Computed values

With r²SCAN, we obtain for monoclinic KHoW2O8 (evaluated at temperature T = 300 K) a lattice thermal conductivity (a) of 2.3 W/(m K), a lattice thermal conductivity (b) of 2.1 W/(m K) and a lattice thermal conductivity (c) of 3.2 W/(m K).
Calculations on CaRuRhP2 (I-4m2) with HSE06 yield a lowest optical phonon at the zone centre (negative if imaginary) of 133.6 cm⁻¹.